First-principles data

Ba<sub>2</sub>MgBiSb in Cmc2<sub>1</sub>, positive charge carriers (holes) by HSE06 with spin–orbit coupling → Seebeck coefficient S at T = 300 K and doping concentration 1e+18 cm⁻³ 392 uV/K, Seebeck coefficient S at T = 300 K and doping concentration 1e+19 cm⁻³ 213 uV/K, Seebeck coefficient S at T = 300 K and doping concentration 1e+20 cm⁻³ 90 uV/K, Seebeck coefficient S at T = 300 K and doping concentration 1e+21 cm⁻³ 18 uV/K
BaAg<sub>2</sub>Pa<sub>2</sub>O<sub>7</sub> in Immm by r2SCAN → c-axis hole mass m<sub>h</sub>,c 1.7 m_0, m*<sub>h</sub>,b 3.1 m_0, hole effective mass along a 6.1 m_0
defect chalcopyrite ZnGa<sub>2</sub>S<sub>4</sub>, Ga-site Si (Si<sub>Ga</sub>), Wyckoff 2c, x = 0, y = 0.5, z = 0.25, in the chemical potential limit that most favors the defect by r²SCAN with HSE06 band edges (remark: further charges may be stable) → formation energy ΔE<sub>f</sub> with the Fermi level at the center of the bandgap 0.22 eV
In<sub>4</sub>NAs<sub>2</sub>Sb in I-4 by PET-MAD-S 1.6 (machine-learned potential) → lowest optical-branch frequency at the BZ center (negative for an imaginary mode) 53.14 cm⁻¹